an independent-particle absorption spectrum (r2SCAN, shifted to HSE06's gap) run on ZrTaN3 (Pnma), gap: HSE06, wavelength: 589, thickness: 500 finished: calculated height of the onset of absorption above the band gap = 0.26 eV, refractive index at 589 nm = 3.57, birefringence at 589 nm = 0.378